Simulation summary

| formula | space group | system | method | remark | result | experiment |
|---|---|---|---|---|---|---|
| TiBi2Tl3Te6 | C2/m, #12 | - | r2SCAN+rVV10 | - | Curie Weiss temperature 30 K | - |
| LaCaBaN2 | P2/m, #10 | - | r2SCAN+D3(BJ) | - | formation energy -1.11 eV/atom | - |
| Ag2BaF6 | P-31m, #162 | - | r²SCAN | - | density 4.84 g/cm³ | - |
| GdxHo1−xTaO4 (x = 0.5) | P2/c, #13 | substitutionally disordered alloy | HSE06 | 4f levels left out | computed band gap 5.68 eV | - |
| Pt3Al | Pm-3m | (311) surface, 7.0 Å film | PBEsol | - | surface energy 2.23 J/m2 | - |
| AgMnO4 | P21/c | - | r²SCAN | - | bulk over shear modulus 2.82; longitudinal sound speed 3.32 km/s; transverse sound speed 1.63 km/s; mean sound speed 1.83 km/s; Debye temperature 229 K; minimum lattice thermal conductivity 0.65 W/(m K) | - |
| Heusler-type trimanganese silicide | - | - | revTPSS | - | formation energy -0.43 eV/atom | formation enthalpy -0.356 eV/atom (298 K) |
| In3SbSe6 | C2/m | - | HSE06 with spin-orbit coupling where it matters, over all directions | - | electron effective mass 0.43 m_e | - |
| C16H16O2S | P-1, #2 | - | r2SCAN+rVV10 | - | electron mass (at 7° from [1−10]) 2.2 m_e; electron mass (at 3° from [110]) 8.8 m_e; electron mass (normal to the ab plane) 38 m_e | - |
| UCs2Cl4F2 | P-1, #2 | - | r2SCAN+U | - | formation energy -2.75 eV/atom | - |
| ordered Mg0.4Hg0.6Se | I-4m2, #119 | - | HSE06 | - | computed band gap 1.10 eV | - |
| Ga2MgBa2P4 | C2/m, #12 | iron dopant on a magnesium site (Fe_Mg) | r2SCAN with HSE06 band edges | - | emission width at 300 K (electron capture at charge +3) 0.31 eV | - |
| CuNiSc | Cmcm, #63 | - | r²SCAN | - | resistivity at 300 K 20.0 μΩ cm | - |
| ordered Ba0.5Sr1.5Pb | Pmc21, #26 | - | r²SCAN | - | field gradient Vzz (Ba) 5.35 ×10²¹ V/m²; field gradient's asymmetry (Ba) 0.35; quadrupole coupling size (Ba) 30.5 MHz; highest NQR line (Ba) 15.6 MHz | - |
| MgBa2Te3 | Pnma, #62 | - | r2SCAN+rVV10 | - | formation energy -1.76 eV/atom | - |
| In2CaSe4 | Cccm, #66 | temp. 600 K | r2SCAN+rVV10 | - | frequency below which heat is carried in 100 nm grains (50%) 41 cm-1; frequency below which heat is carried in 100 nm grains (90%) 112 cm-1 | - |
| NiAs-type CuSn | P63/mmc, #194 | - | MS2 | - | formation energy -0.10 eV/atom | - |
| zinc titanium nitride | Pna21, #33 | - | r²SCAN | - | energy above hull 0.0 meV/atom; cohesive energy 5.00 eV/atom; density 4.90 g/cm³ | - |
| cubic Fe (110) on chalcopyrite CuInTe2 (110), coincidence cell 2 | - | - | r2SCAN+rVV10 | this method failed a lab check: work of separation | work of separation 1.94 J/m² | - |
| RuV5 | Cmmm, #65 | under biaxial strain of -1.5% in the (100) plane | PBEsol | - | density of states within about 0.2 eV of the Fermi level 0.893 states/eV per atom; energy relative to the unstrained cell 5.438 meV/atom; mean in-plane stress, positive in tension -4.817 GPa | - |
| Sn2Al3RuY3 | P-62m, #189 | - | PBEsol | - | lowest optical phonon at the zone centre (negative if imaginary) 111.2 cm⁻¹; resistivity from phonons at 300 K (in the basal plane) 72.55 μΩ cm; resistivity from phonons at 300 K (along c) 55.50 μΩ cm; electron-phonon coupling constant λ 0.316; electrons' mean free path at 300 K 5.546 nm | - |
| In2Rh2Ba | Fddd, #70 | - | r²SCAN | - | states at the Fermi level per eV per atom of its element (Ba 5d) 0.089; states at the Fermi level per eV per atom of its element (Rh 4d) 0.10; states at the Fermi level per eV per atom of its element (In 5s) 0.015; states at the Fermi level per eV per atom of its element (In 5p) 0.069 | - |
| Bi2Pt2O7 | Fd-3m | - | r²SCAN | - | strain at the best match to 4H-SiC(0001) that keeps its symmetry 16.5 %; strain at the best simple match to 4H-SiC(0001) that keeps its symmetry 16.5 %; strain at the best simple match to 4H-SiC(0001) 16.5 % | - |
| P2Te2O9 | Cc, #9 | (010)-oriented surface, O-terminated, with Te beneath, from the bulk band edges | r²SCAN | - | surface electron affinity 4.16 eV | - |